DFT results

Crystal & Space group & Functional & Result \\
\hline
AgIn & P6̄m2 & r²SCAN & cell volume V (2 atoms) 41.22 Å³ \\
UV₂ & Fd3̄m & LDA & cell volume V 362.0 Å³; number of atoms in the cell 24 \\
NiTaWO₆ & P4₂nm & r²SCAN & cell volume V 198.0 Å³; number of formula units Z 2 \\
Ca₂P₂Se₆ & P2₁/c & r2SCAN+rVV10 & cell volume V 509.4 Å³; number of formula units Z 2 \\
Cu(OH)F & P2₁/c & r2SCAN+U+rVV10 & cell volume V 153.9 Å³; number of atoms in the cell 16 \\
Sc₄Al₃N₇ & R3̄m & PBEsol & cell volume V (hexagonal axes) 418.4 Å³; number of formula units Z 3 \\
Ni₂CuAl & Fm3̄m & r²SCAN & cell volume V (Z = 4) 180.2 Å³; volume per atom 11.26 Å³ \\
TaSn₃S₈ & C2/m & rVV10 & cell volume V 556.7 Å³; number of formula units Z 2; volume per atom 23.19 Å³ \\
K₂FeRuS₆ & R3m & B3PW91 & cell volume V (hexagonal axes) 682.1 Å³; number of formula units Z 3 \\
HfFe₄B₄ & P4₂/nmc & r²SCAN & cell volume V 166.1 Å³; number of formula units Z 2; volume per atom 9.230 Å³ \\
LiMgPdCd & F4̄3m & PBE & cell volume V 275.9 Å³; number of formula units Z 4 \\
Al₂C & P6₃/mmc & rev-vdW-DF2 & cell volume V 79.14 Å³; number of atoms in the cell 6 \\